DFT results

We ran GGA-PBEsol on ZnO (I4/m) and found that its volume of the unit cell (Z = 8) is 224.3 Å³.
We ran GGA-PBEsol on K (Im-3m) (remark: doubtful) and found that its unit cell volume (2 atoms) is 137.9 Å³.
When Sc4Mg3 (I4/mmm) is calculated with GGA-PBEsol, the volume of the conventional unit cell is 324.4 Å³ and the number of formula units Z is 2.
We ran r2SCAN meta-GGA on CaZnSn (P63mc) and found that its volume of the conventional unit cell is 141.4 Å³ and its number of atoms in the cell is 6.
When TiSiO4 (F-43m) is calculated with RPBE, the unit cell volume (24 atoms) is 515.7 Å³ and the volume per atom is 21.49 Å³.
We ran r2SCAN meta-GGA on Rh2BeSi (Fm-3m) and found that its cell volume V is 184.5 Å³ and its number of atoms in the cell is 16.
We ran r2SCAN+rVV10 on Tl2Cu2Hf3Se8 (C2/m) and found that its unit cell volume is 720.0 Å³, its number of atoms in the cell is 30 and its volume per atom is 24.00 Å³.
We ran HSE06+D3 on cubic ZnS and found that its unit cell volume is 153.9 Å³, its number of formula units Z is 4 and its volume per atom is 19.24 Å³.
We ran HSE06 hybrid DFT on β-Nb2C (P-31m) and found that its unit cell volume is 124.3 Å³ and its number of formula units Z is 3.
We ran GGA-PBE on CdMg2ZnSe2Te2 (Cmm2) and found that its volume of the unit cell is 480.5 Å³ and its number of atoms in the cell is 16.
When TiWGe (R3m) is calculated with r2SCAN meta-GGA, the volume of the conventional unit cell (hexagonal axes, 9 atoms) is 143.8 Å³.
When Y3AgZn2 (P-3m1) is calculated with HSE06 hybrid DFT, the cell volume V is 141.5 Å³, the number of atoms in the cell is 6 and the volume per atom is 23.59 Å³.
When Mg3Sb2O8 (R-3m) is calculated with r2SCAN+D3(BJ), the unit cell volume (hexagonal axes, Z = 3) is 459.6 Å³ and the volume per atom is 11.79 Å³.
When LiTaO3 (C2/c) is calculated with MACE-MPA-0 (machine-learned potential), the cell volume V (40 atoms) is 499.6 Å³.
We ran r2SCAN meta-GGA on TlCu2FeS3 (Pma2) and found that its volume of the conventional unit cell (Z = 2) is 275.1 Å³ and its volume per atom is 19.65 Å³.
When YLi4Ag (F-43m) is calculated with r2SCAN meta-GGA, the cell volume V (24 atoms) is 450.5 Å³.
We ran GGA-PBE on claudetite (As2O3) (P21/c) and found that its volume of the conventional unit cell is 381.6 Å³, its number of formula units Z is 4 and its volume per atom is 19.08 Å³.
When TaW3S7Se (P3m1) is calculated with rev-vdW-DF2, the volume of the conventional unit cell (Z = 1) is 223.5 Å³.
We ran GGA-PBEsol on fluorite-type BaCl2 and found that its unit-cell volume is 377.3 Å³, its number of atoms in the cell is 12 and its volume per atom is 31.44 Å³.
We ran r2SCAN meta-GGA on V3Mn2Fe (P-3m1) and found that its cell volume V (Z = 1) is 79.86 Å³ and its volume per atom is 13.31 Å³.
When Ca2CdSe2F2 (P-4m2) is calculated with PET-MAD-S 1.6 (machine-learned potential), the volume of the conventional unit cell is 140.3 Å³ and the number of formula units Z is 1.
When Fe3Co5 (R-3m) is calculated with r2SCAN meta-GGA, the conventional cell volume (hexagonal axes, Z = 3) is 271.0 Å³.
When PdAuAg2 (P-3m1) is calculated with GGA-PBEsol, the unit-cell volume (Z = 1) is 77.46 Å³.
When YGe2 (Cmcm) is calculated with GGA-PBEsol, the unit cell volume (Z = 4) is 247.0 Å³.
We ran DFT-LDA on Ge3HfO8 (P2/m) and found that its unit cell volume is 119.6 Å³, its number of formula units Z is 1 and its volume per atom is 9.963 Å³.
When MgHfN2 (P3m1) is calculated with r2SCAN meta-GGA, the volume of the conventional unit cell (4 atoms) is 49.69 Å³ and the volume per atom is 12.42 Å³.
When Ti5Ga4 (P63/mcm) is calculated with r2SCAN meta-GGA, the unit-cell volume (Z = 2) is 286.4 Å³ and the volume per atom is 15.91 Å³.
We ran r2SCAN+rVV10 on CuAu-I ordered InGaAs2 (P-4m2) and found that its cell volume (4 atoms) is 100.9 Å³.
We ran PET-OMAD-S (machine-learned potential) on Zr4BiAs3Se4 (Cm) and found that its cell volume is 504.8 Å³, its number of atoms in the cell is 24 and its volume per atom is 21.03 Å³.
We ran GGA-PBEsol on Cu2Nb3S6Te (Amm2) and found that its cell volume is 432.8 Å³ and its number of atoms in the cell is 24.
When ScZnAlO4 (Imma) is calculated with GGA-PBEsol, the cell volume V (Z = 4) is 298.7 Å³ and the volume per atom is 10.67 Å³.
We ran PET-OMAD-S (machine-learned potential) on R8 Si (R-3) and found that its unit cell volume (hexagonal axes, 24 atoms) is 423.0 Å³.